DFT results

* intermetallic Pt3Cu (space group P-6m2, no. 187): PET-OMat-S (machine-learned potential) conventional cell volume 59.36 Å³, number of formula units Z 1, volume per atom 14.84 Å³
* Co2SnSi2 (space group P-3m1): GGA-PBEsol volume of the unit cell (Z = 1) 68.78 Å³